Simulation summary

compound  symmetry  method  result
Pt4PdLa  Cmmm, orthorhombic  MACE-MPA-0 (machine-learned potential)  cell volume (Z = 2) 229.4 Å³
AlGaIn2P4  R3m, rhombohedral  GFN1-xTB (tight binding)  cell volume (hexagonal axes) 573.1 Å³; number of formula units Z 3
TiRhAs  Pnma  r²SCAN  cell volume 179.3 Å³; number of atoms in the cell 12; volume per atom 14.94 Å³
KP4O6Cl  P6/mmm, hexagonal  rev-vdW-DF2  cell volume (Z = 1) 183.1 Å³
Al4Ga2O9  P6_3cm, hexagonal  r²SCAN  cell volume 289.5 Å³; number of atoms in the cell 30
NiO  P63/mmc  r²SCAN+U  cell volume 73.60 Å³; number of atoms in the cell 8
Cd3HgS4  P-4m2, tetragonal  PET-OMAD-S (machine-learned potential)  cell volume 199.0 Å³; number of formula units Z 1
ScAu  Pm-3m  vdW-DF3-opt2  cell volume (Z = 1) 38.36 Å³